Computed values

At the r2SCAN+rVV10 level, NaCd2Bi2 (space group P4/nmm) shows a magnetic moment per formula unit of 0.00 μB.
At the r2SCAN+rVV10 level, SbTeF7 (space group P1) shows a magnetic moment per formula unit of 0.00 μB.
According to DFT (r2SCAN), Rb2Au3 (space group P4332) has a magnetic moment per formula unit of 0.00 μB.
At the DFT (r2SCAN) level, Ti5N2 (space group C2/c) shows a magnetic moment per formula unit of 0.00 μB.
According to DFT (r2SCAN), Pb2CdPtO6 (space group Cmmm) has a magnetic moment per formula unit of 0.12 μB.
According to r2SCAN+rVV10, KBiO2 (space group C2/c) has a magnetic moment per formula unit of 0.00 μB.
According to HSEsol, Cs2MgHgF6 (space group Fm-3m) has a magnetic moment per formula unit of 0.00 μB.
At the DFT (r2SCAN) level, Co7Ni2 (space group P-31m) shows a magnetic moment per formula unit of 14.2 μB.